Sc3Ag3CrSe8 (space group R-3m) by PBEsol => cell volume V (hexagonal axes, 45 atoms) 975.2 Å³
Cs7Fe4As4I5 (space group P4/mmm) by r2SCAN => cell volume V (20 atoms) 702.8 Å³